{"formula": "SbTa/a-ZrO2 stack", "xc": "r2SCAN with HSE06 band edges", "remark": "a learned potential made the glass; doubtful", "hole barrier [eV]": 3.41}
{"formula": "crystalline TiWN2/a-HfSiO4 stack, with 2 interfacial O atoms per nm²", "xc": "r2SCAN with HSE06 band edges", "remark": "a learned potential made the glass; doubtful", "hole barrier [eV]": 4.17}